Sr3Sn2O7 [Cmcm]
functional: hybrid DFT (HSE06)
volume of the conventional unit cell (Z = 4): 678.2 Å³
volume per atom: 14.13 Å³

MoCoSi4 [R-3m]
functional: DFT-PBEsol
unit cell volume (hexagonal axes): 503.1 Å³
number of formula units Z: 6